First-principles data

Within r²SCAN+SOC, the Ni-Rh compound Ni<sub>4</sub>Rh (#139) is found to have an orbital moments (spins along c, Rh) of 0.050 μB.

Within r²SCAN+SOC, Na<sub>4</sub>Sc<sub>3</sub>CrO<sub>8</sub> (sodium scandium chromium oxide) (#166) is found to have an orbital moments (spins along a, Cr) of -0.024 μB.